Q: What does DFT-r2SCAN give for the tetragonal IrCoMn2Ti2Si2(1 0 0) surface (space group P-4m2) (TiMnIrSi-terminated, with TiMnCoSi beneath, from the bulk band edges)?
A: The surface electron affinity is 4.20 eV.

Task: estimate the DFT-HSE06 result for the rhombohedral Tl6TeO6(10-11) surface (space group R-3) (Tl-terminated, with TlO beneath, from the bulk band edges).
Answer: surface electron affinity 2.60 eV

Task: estimate the r2SCAN+rVV10 result for the monoclinic GaInCu2Te2Se2(1 1 0) surface (space group C2) (Te-terminated, with Ga beneath, from the bulk band edges).
Answer: surface electron affinity 4.56 eV

Task: estimate the r2SCAN+rVV10 result for the rhombohedral HoRbSe2(0001) surface (space group R-3m) (terminated by a half layer of Rb, with Se beneath, from the bulk band edges) (remark: The ionisation energy lies outside the usual range, so it may be wrong; 4f levels left out).
Answer: surface electron affinity -0.55 eV

Q: What does DFT-HSE06 give for the (100) surface of AuAlSe2 (space group P42/m) (ending in half a plane of Au over Se, from the bulk band edges)?
A: The surface electron affinity is 2.92 eV.

Task: estimate the r2SCAN+rVV10 result for the monoclinic Bi2Ba2O2S3(0 1 0) surface (space group C2/m) (terminated by S (out of Bi2Ba2O2S3), with Ba2Bi2O2S2 (out of Bi2Ba2O2S3) and Bi2Ba2O2S3 beneath, from the bulk band edges).
Answer: surface electron affinity 3.05 eV

Q: What does DFT-r2SCAN give for the tetragonal Zn3BeSe4(1 0 0) surface (space group I-42m) (8.3-Å-thick slab)?
A: The surface electron affinity is 4.91 eV.

Task: estimate the DFT-HSE06 result for the tetragonal Sc2O2Te(1 0 3) surface (space group I4/mmm) (O-terminated, with Sc2Te beneath, from the bulk band edges).
Answer: surface electron affinity 3.95 eV

Q: What does DFT-r2SCAN give for the tetragonal Ti2Cu2Nd2Ba2O11(1 1 2) surface (space group P4/mmm) (Cu-terminated, with O (out of TiO2), a half layer of Ba2O2, 2 O, TiO (out of TiO2) and Nd2O beneath, from the bulk band edges) (remark: 4f levels left out)?
A: The surface electron affinity is 4.18 eV.

Task: estimate the DFT-HSE06 result for the (100) surface of AgCu2TaS4 (space group P-42m) (ending in half a plane of Cu over 2 S, from the bulk band edges).
Answer: surface electron affinity 2.49 eV

Q: What does DFT-HSE06 give for the monoclinic Mn2MgO4(1 1 -1) surface (space group Cm) (terminated by a half layer of Mg, with Mn2O4 beneath, from the bulk band edges)?
A: The surface electron affinity is 3.48 eV.

Task: estimate the SCAN result for the orthorhombic Mg2C3(0 0 1) surface (space group Pnnm) (3.7-Å-thick slab).
Answer: surface electron affinity 2.16 eV

Task: estimate the DFT-r2SCAN result for the orthorhombic Bi2S2Se(1 0 0) surface (space group Immm) (12.2-Å-thick slab).
Answer: surface electron affinity 3.84 eV

Task: estimate the DFT-HSE06 result for the (101) surface of BeZnSn2As4 (space group I-42m) (ending in half a plane of Sn over As, from the bulk band edges).
Answer: surface electron affinity 4.32 eV

Q: What does DFT-HSE06 give for the tetragonal NbKF6(0 0 1) surface (space group P4_2/mcm) (terminated by a half layer of K, with 2 F beneath, from the bulk band edges)?
A: The surface electron affinity is 2.43 eV.

Task: estimate the DFT-r2SCAN result for the (001) surface of Ca2Fe7O11 (space group C2/m) (ending in O over Fe, from the bulk band edges).
Answer: surface electron affinity 4.58 eV

Task: estimate the DFT-r2SCAN result for the monoclinic GdLa15O24(2 1 -1) surface (space group C2) (O-terminated, with 2 O beneath, from the bulk band edges).
Answer: surface electron affinity 1.35 eV

Q: What does DFT (LDA) give for the (11-20) surface of K3Cl2I (space group P-3m1) (6.9 Å film)?
A: The surface electron affinity is 2.09 eV.

Task: estimate the DFT-HSE06 result for the monoclinic GaCaLiN2(1 0 2) surface (space group P2_1/c) (LiGa-terminated, with N beneath, from the bulk band edges).
Answer: surface electron affinity 0.27 eV

Task: estimate the HISS result for a free-standing 2D crystal of monoclinic Sn3GeSSe7 (space group Cm) (2 layers thick) (remark: doubtful).
Answer: surface electron affinity 5.33 eV

Q: What does r2SCAN+U give for the rhombohedral VMgLa2O6(0001) surface (space group R-3) (Mg-terminated, with LaO3 beneath, from the bulk band edges)?
A: The surface electron affinity is 1.18 eV.

Task: estimate the DFT-HSE06 result for the trigonal La2O2CN2(01-11) surface (space group P-3m1) (O-terminated, with N beneath, from the bulk band edges).
Answer: surface electron affinity 0.86 eV

Task: estimate the DFT (LDA) result for the monoclinic MnTiO4(0 0 1) surface (space group P2/c) (7.3-Å-thick slab) (remark: not the ground state).
Answer: surface electron affinity 6.29 eV

Task: estimate the DFT-HSE06 result for the (100) surface of Sc4SeS5 (space group C2/m) (ending in Sc over 2 S, from the bulk band edges).
Answer: surface electron affinity 4.89 eV